Calculated properties

Compound  Symmetry  System  Theory  Remark  Electronic DOS in a window of about ±0.2 eV centered on the Fermi energy [states/eV per atom]
Sc4PtIn3  P4/mmm  (110) surface, 4.6 Å film  AM05  doubtful  0.835